DFT results

compound & space group & theory & remark & result \\
\hline
Ca$_2$MgBiSb & Cmc2$_1$ & r2SCAN+rVV10 & - & C$_{11}$ 92.2 GPa; C$_{12}$ 31.5 GPa; C$_{13}$ 24.9 GPa; C$_{22}$ 70.4 GPa; C$_{23}$ 19.2 GPa; C$_{33}$ 41.0 GPa \\
Ca$_2$YAu$_3$ & Cmmm & r2SCAN & - & C$_{44}$ 25.2 GPa; C$_{55}$ 29.9 GPa; C$_{66}$ 26.0 GPa \\
Sc$_6$ON$_5$ & C2/m & r2SCAN & - & C$_{46}$ -5.4 GPa \\
TiAgB & R3m & r2SCAN & - & C$_{11}$ 306 GPa; C$_{12}$ 67.6 GPa; C$_{13}$ 73.8 GPa; C$_{33}$ 218 GPa; C$_{44}$ 39.9 GPa; C$_{14}$ 2.7 GPa \\
Ba2P7Br & P21/m & r2SCAN+rVV10 & - & C$_{46}$ -3.5 GPa \\
LaCo$_2$Al$_{10}$ & Cmcm & r2SCAN & - & C$_{44}$ 73.3 GPa; C$_{55}$ 82.5 GPa; C$_{66}$ 74.1 GPa \\
MnGaF5 & C2/c & r2SCAN+U & - & C$_{11}$ 201 GPa; C$_{12}$ 24.0 GPa; C$_{13}$ 70.8 GPa; C$_{22}$ 149 GPa; C$_{23}$ 55.8 GPa; C$_{33}$ 143 GPa \\
SbNS & P2$_1$/c & r2SCAN+rVV10 & - & C$_{46}$ -7.8 GPa \\
C10H14N2O8P2Zn2 & P21/c & r2SCAN+rVV10 & - & C$_{11}$ 24.0 GPa; C$_{12}$ 18.2 GPa; C$_{13}$ 13.6 GPa; C$_{22}$ 31.7 GPa; C$_{23}$ 21.1 GPa; C$_{33}$ 59.4 GPa \\
Ba$_6$IrIn$_2$ & P2$_1$/c & r2SCAN & - & C$_{11}$ 22.5 GPa; C$_{12}$ 12.1 GPa; C$_{13}$ 12.0 GPa; C$_{22}$ 18.1 GPa; C$_{23}$ 11.3 GPa; C$_{33}$ 25.8 GPa \\
La$_8$Sc$_2$In & C2/m & r2SCAN & - & C$_{46}$ -0.4 GPa \\
Co$_2$OF$_3$ & Imma & r2SCAN+U & - & C$_{44}$ 7.9 GPa; C$_{55}$ 63.8 GPa; C$_{66}$ 44.6 GPa \\
MgAl$_2$Se$_4$ & I$\bar{4}$ & r2SCAN+rVV10 and r2SCAN & - & C$_{16}$ 1.9 GPa \\
monoclinic Fe₂O₄Tm & #12 & r2SCAN+U & - & C$_{46}$ -5.5 GPa \\
Sn2VF6 & C2/c & r2SCAN+U & elastically unstable & C$_{11}$ 47.1 GPa; C$_{12}$ 15.2 GPa; C$_{13}$ -3.9 GPa; C$_{22}$ 51.0 GPa; C$_{23}$ 7.3 GPa; C$_{33}$ 35.4 GPa \\
Rh$_4$GeSi$_3$ & Pm & r2SCAN & - & C$_{11}$ 413 GPa; C$_{12}$ 129 GPa; C$_{13}$ 148 GPa; C$_{22}$ 217 GPa; C$_{23}$ 172 GPa; C$_{33}$ 351 GPa \\